Simulation summary

r2SCAN run on orthorhombic Ta3Mo2Mn [Cmmm] finished: ε2 at 3 eV excluding the intraband (Drude) term = 21, ε2 at 5 eV excluding the intraband (Drude) term = 18